Simulation summary

At the DFT (PBEsol) level, Cs2Tl3Cl5 [C2/m] shows a unit cell volume (20 atoms) of 712.3 Å³.
At the DFT (r2SCAN) level, Sr3Ca [I4/mmm] shows a unit cell volume (8 atoms) of 425.8 Å³.
At the r2SCAN+rVV10 level, SnGe3Te4 [R3m] shows a cell volume (hexagonal axes) of 691.4 Å³ and a number of atoms in the cell of 24.
According to DFT (r2SCAN), Cs2AgIrCl6 [P-3m1] has a cell volume V (Z = 1) of 299.0 Å³.
According to DFT (r2SCAN), RbFeSiO4 [Cm] has a unit-cell volume of 447.7 Å³, a number of atoms in the cell of 28 and a volume per atom of 15.99 Å³.
According to DFT (PBEsol), ZrTiC2 [Pmmn] has a unit cell volume of 89.72 Å³, a number of atoms in the cell of 8 and a volume per atom of 11.21 Å³.
According to SevenNet-l3i5 (machine-learned potential), Na2IrO3 [C2/m] has a unit cell volume of 282.5 Å³, a number of formula units Z of 4 and a volume per atom of 11.77 Å³.
At the DFT (r2SCAN) level, ScPt7Si2 [I4/mmm] shows a conventional cell volume of 311.8 Å³ and a number of formula units Z of 2.
According to r2SCAN+rVV10, TlIn5S6 [P21/m] has a unit-cell volume of 601.4 Å³ and a number of atoms in the cell of 24.
At the DFT (r2SCAN) level, In4Ga2NSb5 [P3m1] shows a unit-cell volume of 355.9 Å³, a number of atoms in the cell of 12 and a volume per atom of 29.66 Å³.
At the r2SCAN+rVV10 level, PdPt2Bi2 [R-3m] shows a unit cell volume (hexagonal axes) of 315.8 Å³ and a number of formula units Z of 3.
According to DFT (r2SCAN), AgAlTi2O6 [Pbam] has a volume of the conventional unit cell (60 atoms) of 707.4 Å³.
At the DFT (r2SCAN) level, MnCo2Al3 [P-3m1] shows a unit-cell volume of 73.68 Å³ and a number of formula units Z of 1.
According to DFT (r2SCAN), ScAgF4 [P21/c] has a cell volume V of 171.2 Å³ and a number of formula units Z of 2.
According to DFT (PBEsol), CaO2 [I41/amd] has a unit-cell volume (Z = 4) of 197.0 Å³.
At the r2SCAN+rVV10 level, PbGaO(BO3) [Pnma] shows a cell volume V of 336.8 Å³, a number of atoms in the cell of 28 and a volume per atom of 12.03 Å³.
According to rVV10, Zr2Se3Te [P3m1] has a conventional cell volume (6 atoms) of 164.2 Å³.
According to optB88-vdW, AgBiO3 [C2/m] has a unit-cell volume of 312.8 Å³, a number of atoms in the cell of 20 and a volume per atom of 15.64 Å³.
According to DFT (r2SCAN), TlInSe2 [Fd-3m] has a unit-cell volume (64 atoms) of 1720 Å³ and a volume per atom of 26.88 Å³.
At the MS-PBEl level, Cs5CoSeO2 [P4/mmm] shows a conventional cell volume of 348.3 Å³ and a number of formula units Z of 1.
At the DFT (PBEsol) level, KCu5Si3 [Cmcm] shows a unit cell volume of 551.5 Å³ and a number of atoms in the cell of 36.
At the r2SCAN+rVV10 level, Pb4SnS4Se [R3m] shows a unit-cell volume (hexagonal axes, 30 atoms) of 790.0 Å³.
At the hybrid DFT (HSE06) level, ThOSe [P4/nmm] shows a conventional cell volume (Z = 2) of 113.8 Å³.
At the rVV10 level, C8H10ClNO [P-1] shows a conventional cell volume of 387.1 Å³ and a number of formula units Z of 2.